Calculated properties

Formula	Symmetry	Functional	Remark	Result
a-Te83As17	-	r²SCAN+rVV10	a learned potential made the glass; this method failed its lab check; its conductivities tend to be low	κAF at 600 K 0.132 W/(m·K)
Sr2AgN	R3m, rhombohedral	r²SCAN+rVV10	-	energy above the convex hull 64 meV per atom; cohesive energy 3.46 eV per atom; density 5.07 g/cm^3